Computed values

yttrium silver telluride (YAgTe2) (#113), Y antisite on the Ag site (Y_Ag) by r2SCAN+rVV10 with HSE06 band edges => N_unpaired (q = +2) 0.00, N_unpaired (q = +1) 1, N_unpaired (q = 0) 0.00